DFT results

CuHg2GaSe4 [#82] was studied in r2SCAN, where its unit cell volume equals 405.9 Å³, its number of atoms in the cell equals 16 and its volume per atom equals 25.37 Å³.

Within PBEsol+D3(BJ), Li2O (lithium oxide) [#136] is found to have a unit cell volume of 54.53 Å³ and a number of atoms in the cell of 6.

In2AlN3 [#186] was studied in r2SCAN, where its unit cell volume equals 165.8 Å³ and its number of atoms in the cell equals 12.

Within PBE+D3(BJ), A7 antimony is found to have a unit cell volume (hexagonal axes, 6 atoms) of 179.0 Å³ and a volume per atom of 29.84 Å³.

WMoIrCu [Pmm2] was studied in PBEsol, where its unit cell volume equals 56.27 Å³ and its number of atoms in the cell equals 4.

Bi3O2S2Cl [#107] was studied in r2SCAN+rVV10, where its unit cell volume equals 333.6 Å³ and its number of formula units Z equals 2.

ordered Sc0.8In0.2N [#87] was studied in r2SCAN, where its unit cell volume (20 atoms) equals 234.3 Å³ and its volume per atom equals 11.72 Å³.

BaC2 (barium carbide) [#64] was studied in r2SCAN, where its unit cell volume equals 277.6 Å³, its number of atoms in the cell equals 12 and its volume per atom equals 23.13 Å³.

Within r2SCAN, Cr5Si [#65] is found to have a unit cell volume of 147.2 Å³ and a number of formula units Z of 2.

Within optPBE-vdW, MgScZr [#156] is found to have a unit cell volume (Z = 1) of 70.89 Å³.

Within r2SCAN, Hf2O [#164] is found to have a unit cell volume of 45.46 Å³ and a number of formula units Z of 1.

ScGe2 [Cmcm] was studied in r2SCAN, where its unit cell volume (12 atoms) equals 220.8 Å³ and its volume per atom equals 18.40 Å³.